| Crystal | Symmetry | Theory | Free path beyond which half of the heat is carried at 300 K by the Boltzmann equation in r2SCAN [nm] | Share of the heat-carrying phonons' scattering that is by four-phonon collisions at 300 K by the Boltzmann equation in r2SCAN [%] |
|---|---|---|---|---|
| HgSnS₃ | No. 11 | r²SCAN+rVV10 | 8.8 | 18.5 |
| magnesiochromite (MgCr₂O₄) | - | DFT (r2SCAN) | 226.3 | 4.0 |